First-principles data

compound & symmetry & method & result \\
\hline
NiAlGe & #216 & r2SCAN & unit cell volume (Z = 4) 174.6 Å³ \\
Fe$_3$Co$_2$Ni & #164 & PET-OMat-S (machine-learned potential) & unit cell volume (6 atoms) 68.76 Å³; volume per atom 11.46 Å³ \\
La$_3$MgN & #221 & r2SCAN & unit cell volume 139.1 Å³; number of formula units Z 1 \\
Cs$_2$CeTa$_2$O$_7$ & #12 & r2SCAN+U & unit cell volume 781.0 Å³; number of formula units Z 4 \\
AlGa$_2$Ge & #123 & PET-OMAD-S (machine-learned potential) & unit cell volume (4 atoms) 70.01 Å³ \\
Sc8Rh & P-62m & PBE & unit cell volume 206.5 Å³; number of atoms in the cell 9; volume per atom 22.95 Å³ \\
Ti$_3$Ni$_3$Sb$_4$ & #220 & r2SCAN & unit cell volume (40 atoms) 698.0 Å³; volume per atom 17.45 Å³ \\
Pt$_4$CuAl & #8 & LDA & unit cell volume (72 atoms) 997.9 Å³ \\
K$_2$LiCr$_3$H$_{12}$ & #53 & r2SCAN & unit cell volume 376.9 Å³; number of atoms in the cell 36; volume per atom 10.47 Å³ \\
Ba$_2$TaZrO$_6$ & #123 & CHGNet 0.3.0 (machine-learned potential) & unit cell volume (10 atoms) 148.1 Å³; volume per atom 14.81 Å³ \\
germanium monoselenide & #59 & optB86b-vdW & unit cell volume (4 atoms) 90.08 Å³ \\
YAgTe$_2$ & #19 & LDA & unit cell volume (Z = 4) 441.8 Å³ \\
V$_3$Re$_5$ & #123 & r2SCAN & unit cell volume (Z = 1) 112.4 Å³ \\
monoclinic Ga$_{2}$AlInSe$_{6}$ & Cm, No. 8 & LDA & unit cell volume 456.2 Å³; number of atoms in the cell 20 \\
cubic lanthanum indium oxide & - & PET-MAD-S 1.6 (machine-learned potential) & unit cell volume (5 atoms) 69.93 Å³; volume per atom 13.99 Å³ \\
TlAuF$_6$ & #92 & r2SCAN+rVV10 & unit cell volume 896.0 Å³; number of atoms in the cell 64 \\
rock salt potassium fluoride & - & PBE+D3(BJ) & unit cell volume (8 atoms) 152.9 Å³; volume per atom 19.11 Å³ \\
germanium oxide & #225 & PBEsol & unit cell volume 108.7 Å³; number of atoms in the cell 12 \\
PbSiAs$_2$ & #160 & r2SCAN+D3(BJ) & unit cell volume (hexagonal axes, Z = 3) 346.3 Å³ \\
Tl$_4$HoTm$_3$S$_8$ & #166 & r2SCAN+rVV10 & unit cell volume (hexagonal axes, 48 atoms) 1201 Å³ \\
Ir$_2$Ga$_3$ & #164 & HSE06 & unit cell volume (Z = 1) 78.62 Å³ \\
CoAg & #187 & RPBE & unit cell volume 30.65 Å³; number of atoms in the cell 2; volume per atom 15.33 Å³ \\
Cs3Li2Au3S4 & P2/m & r2SCAN+rVV10 & unit cell volume 340.1 Å³; number of formula units Z 1 \\
SrN3Cl & P21/m & r2SCAN & unit cell volume 169.9 Å³; number of atoms in the cell 10; volume per atom 16.99 Å³ \\